- Sn2VTe4 (P-1): PET-OMat-S (machine-learned potential) cell volume V (7 atoms) 210.7 Å³, volume per atom 30.11 Å³
- tetragonal NpCuPO (P4/nmm): r2SCAN cell volume 118.6 Å³, number of formula units Z 2, volume per atom 14.83 Å³
- rhombohedral Ti₂Nb₂C₃ (R-3m): r2SCAN cell volume V (hexagonal axes, 21 atoms) 253.1 Å³, volume per atom 12.05 Å³
- tetragonal Fe₂RuZn₃ (P4/mmm): PBEsol unit cell volume (6 atoms) 74.91 Å³
- tetragonal SiC₃ (P-4m2): PET-OMat-S (machine-learned potential) unit cell volume (Z = 1) 32.40 Å³
- rhombohedral tin(IV) selenide (R3m): r2SCAN+D3(BJ) unit cell volume (hexagonal axes) 224.9 Å³, number of formula units Z 3
- trigonal Mn₃Ni₂Cu₄Al₃ (P-3m1): r2SCAN unit-cell volume 150.7 Å³, number of formula units Z 1
- Heusler MgPd₂In: PBEsol volume of the unit cell 264.8 Å³, number of formula units Z 4